First-principles data

r2SCAN+D4 run on gold diantimonide (Fm-3m) finished: unit cell volume (Z = 4) = 315.3 Å³
SevenNet-l3i5 (machine-learned potential) run on NiPtGeSi (Pm) finished: cell volume = 115.8 Å³, number of atoms in the cell = 8
GFN1-xTB (tight binding) run on Al₂InBAs₄ (R3m) finished: unit-cell volume (hexagonal axes) = 494.6 Å³, number of formula units Z = 3
DFT (PBEsol) run on BeCd₂Pb₂Se₅ (Cm) finished: volume of the conventional unit cell = 556.7 Å³, number of atoms in the cell = 20, volume per atom = 27.84 Å³
PET-MAD-S 1.6+D3(BJ) (machine-learned potential) run on Sn₃ZrSe₈ (P-3m1) finished: unit-cell volume (Z = 1) = 312.3 Å³
DFT-LDA run on Ni₆PSn₂ (P-62m) finished: unit cell volume = 113.1 Å³, number of atoms in the cell = 9, volume per atom = 12.57 Å³
r2SCAN+SOC run on ZrZn3 (P63/mmc) finished: conventional cell volume (Z = 2) = 128.0 Å³, volume per atom = 16.01 Å³
DFT (PBEsol) run on Pd₃Co (P6₃/mmc) finished: unit cell volume (Z = 2) = 109.9 Å³
DFT (r2SCAN) run on PaSbO₄ (Cm) finished: unit cell volume (12 atoms) = 165.4 Å³, volume per atom = 13.78 Å³
r2SCAN+rVV10 run on WOCl3 (C2/m) finished: unit cell volume = 432.1 Å³, number of formula units Z = 4
DFT (PBEsol) run on calcite-type vanadium borate (R-3c) finished: volume of the conventional unit cell (hexagonal axes) = 262.7 Å³, number of formula units Z = 6
PET-OMat-S (machine-learned potential) run on Cu₂GeSTeSe (P1) finished: unit cell volume = 136.4 Å³, number of atoms in the cell = 6, volume per atom = 22.73 Å³
DFT (r2SCAN) run on Mg₂CuYS₄ (Cmcm) finished: unit cell volume = 586.6 Å³, number of atoms in the cell = 32, volume per atom = 18.33 Å³
DFT (PBEsol) run on Nb₅V₃ (P4/mmm) finished: unit cell volume = 126.7 Å³, number of atoms in the cell = 8, volume per atom = 15.83 Å³
DFT (r2SCAN) run on TiTaN₂ (P31m) finished: unit cell volume = 131.2 Å³, number of atoms in the cell = 12
DFT (r2SCAN) run on CuNaCsS₃ (C2/m) finished: cell volume V = 548.4 Å³, number of atoms in the cell = 24
r2SCAN+rVV10 run on TiAg₅S₄ (P4/mmm) finished: unit cell volume (Z = 1) = 201.6 Å³, volume per atom = 20.16 Å³
MACE-MPA-0 (machine-learned potential) run on Cu3Au-type Ni₃Pt finished: volume of the unit cell = 48.85 Å³, number of atoms in the cell = 4, volume per atom = 12.21 Å³
r2SCAN+rVV10 run on Pb3HS3Br (Cm) finished: volume of the unit cell (16 atoms) = 418.6 Å³, volume per atom = 26.16 Å³
DFT (PBEsol) run on aluminum hydride (R-3c) finished: volume of the unit cell (hexagonal axes, Z = 6) = 191.6 Å³, volume per atom = 7.983 Å³
DFT (r2SCAN) run on IrLaSb (Pnma) finished: unit cell volume (12 atoms) = 280.6 Å³
r2SCANh run on chalcopyrite copper gallium telluride finished: unit-cell volume (Z = 4) = 435.8 Å³
DFT (r2SCAN) run on Al₃₁Li (Pm-3m) finished: unit cell volume (32 atoms) = 513.9 Å³
DFT (r2SCAN) run on Al₂NiDy (Cmcm) finished: cell volume V = 281.3 Å³, number of atoms in the cell = 16, volume per atom = 17.58 Å³